HSE06 run on ordered Ca3BiAs0.5P0.5 (P21/c), vacant Bi site (Va_Bi) finished: transition level above valence band (+3/+2) = 0.45 eV, transition level below conduction band (+3/+2) = 0.92 eV, transition level above valence band (+2/+1) = 0.72 eV, transition level below conduction band (+2/+1) = 0.65 eV, transition level above valence band (+1/0) = 1.37 eV, transition level below conduction band (+1/0) = 0.00 eV
HSE06 run on CaMg3C4O12 (R32), native Mg interstitial (Mg_i) (remark: further charges may be stable) finished: transition level above valence band (+2/+1) = 4.56 eV, transition level below conduction band (+2/+1) = 2.47 eV, transition level above valence band (+1/0) = 4.80 eV, transition level below conduction band (+1/0) = 2.23 eV
r²SCAN with HSE06 band edges run on Ag2SO3 (P21/c), Cl atom occupying an O lattice site (Cl_O), Wyckoff position 4e at (0.31, 0.69, 0.47) (remark: further charges may be stable) finished: transition level above valence band (+1/0) = 1.51 eV, transition level below conduction band (+1/0) = 2.00 eV, transition level above valence band (0/-1) = 2.24 eV, transition level below conduction band (0/-1) = 1.27 eV
HSE06 run on MoPr2B2O9 (P-1), Mg atom occupying a Pr lattice site (Mg_Pr), 2i position, fractional coordinates 0.13, 0.42, 0.31 (remark: 4f levels left out) finished: transition level above valence band (0/-1) = 0.85 eV, transition level below conduction band (0/-1) = 3.88 eV
r²SCAN+rVV10 with HSE06 band edges run on cubic K2CsSb, Sm atom occupying a K lattice site (Sm_K) (remark: further charges may be stable; 4f levels left out) finished: transition level above valence band (+2/+1) = 1.24 eV, transition level below conduction band (+2/+1) = 0.53 eV
r²SCAN with HSE06 band edges run on Sr6Y2Al4O15 (C2), F on O's site, site 4c at 0.07 0.61 0.69 (remark: further charges may be stable) finished: transition level above valence band (+1/-1) = 5.09 eV, transition level below conduction band (+1/-1) = 0.63 eV
HSE06 run on La4SiO8 (Pnma), Nd atom occupying a La lattice site (Nd_La), Wyckoff position 4c at (0.01, 0.25, 0.01) (remark: 4f levels left out) finished: transition level above valence band (0/-1) = 5.19 eV, transition level below conduction band (0/-1) = 0.51 eV
r²SCAN with HSE06 band edges run on Ta4Ag2O11 (R-3c), vacant O site (Va_O), crystallographic site 36f, atomic coordinates (0.03, 0.28, 0.53) (remark: further charges may be stable) finished: transition level above valence band (+2/0) = 2.76 eV, transition level below conduction band (+2/0) = 1.37 eV
r²SCAN+rVV10 with HSE06 band edges run on RbBSe3 (P21/c), Cl atom occupying a Se lattice site (Cl_Se), Wyckoff position 4e at (0.04, 0.69, 0.86) finished: transition level above valence band (0/-1) = 1.35 eV, transition level below conduction band (0/-1) = 1.15 eV
HSE06 run on hexagonal Li3P, Zn atom occupying a Li lattice site (Zn_Li), at (0, 0, 0.25) on the 2b Wyckoff position finished: transition level above valence band (+1/0) = 1.27 eV, transition level below conduction band (+1/0) = 0.04 eV
DD-RSH-CAM run on ordered In0.5Ga0.5As (I-42d), Mg atom occupying an In lattice site (Mg_In) finished: transition level above valence band (0/-1) = 0.02 eV, transition level below conduction band (0/-1) = 0.97 eV
HSE06 run on Mo2InBi3O12 (C2/c), Sn atom occupying a Bi lattice site (Sn_Bi), Wyckoff position 4e at (0, 0.16, 0.25) finished: transition level above valence band (+1/0) = 1.83 eV, transition level below conduction band (+1/0) = 2.12 eV, transition level above valence band (0/-1) = 1.90 eV, transition level below conduction band (0/-1) = 2.05 eV
r²SCAN with HSE06 band edges run on B6P (R-3m), Ge atom occupying a P lattice site (Ge_P) finished: transition level above valence band (0/-1) = 0.87 eV, transition level below conduction band (0/-1) = 2.34 eV
PBE0 run on β-Ga2O3 (C2/m), Si on Ga's site next to Ti on Ga's site finished: transition level above valence band (+2/+1) = 3.62 eV
HSE06 run on KSnPS4 (P21/c), interstitial S finished: transition level above valence band (0/-2) = 1.93 eV, transition level below conduction band (0/-2) = 0.63 eV
r²SCAN with HSE06 band edges run on AgZn3GaS5 (P1), N on S's site, site 1a at 0.14 0.52 0.61 (remark: further charges may be stable) finished: transition level above valence band (0/-1) = 0.38 eV, transition level below conduction band (0/-1) = 2.48 eV
HSE06 run on PtSiSb (Pbca), C on Sb's site finished: transition level above valence band (0/-1) = 0.00 eV, transition level below conduction band (0/-1) = 0.38 eV
HSE06 run on amorphous AlN, Zr on Al's site, mean over sites (remark: this method failed its lab check in oxides; a learned potential made the glass) finished: transition level above valence band (+1/0) = 2.96 eV, transition level below conduction band (+1/0) = 0.56 eV, transition level above valence band (0/-1) = 3.10 eV, transition level below conduction band (0/-1) = 0.42 eV
DD-RSH-CAM run on Mg2GeSe4 (Pnma), H interstitial defect (H_i) finished: transition level above valence band (+1/-1) = 2.12 eV, transition level below conduction band (+1/-1) = 0.81 eV
HSE06 run on HfO2 (Pca21), Sc on Hf's site next to interstitial H finished: transition level above valence band (+1/0) = 0.54 eV, transition level below conduction band (+1/0) = 5.55 eV, transition level above valence band (0/-2) = 4.29 eV, transition level below conduction band (0/-2) = 1.80 eV
HSE06 run on SbOF3 (P-1), native F interstitial (F_i) (remark: further charges may be stable) finished: transition level above valence band (+1/-1) = 1.96 eV, transition level below conduction band (+1/-1) = 2.94 eV
r2SCAN run on amorphous ZrO2, Cl on O's site, mean over sites (remark: the same calculation in HSE06 failed its lab check; a learned potential made the glass) finished: transition level above valence band (+1/0) = 3.61 eV, transition level above valence band (0/-1) = 3.76 eV, transition level above valence band (+1/-1) = 3.69 eV
HSE06 run on Cd2MgS3 (Imm2), Al atom occupying a Mg lattice site (Al_Mg) finished: transition level above valence band (+1/0) = 2.73 eV, transition level below conduction band (+1/0) = 0.05 eV
r²SCAN with HSE06 band edges run on dolomite-type CaSnB2O6, Sn-on-Ca antisite defect (Sn_Ca) (remark: further charges may be stable) finished: transition level above valence band (+2/0) = 2.97 eV, transition level below conduction band (+2/0) = 2.92 eV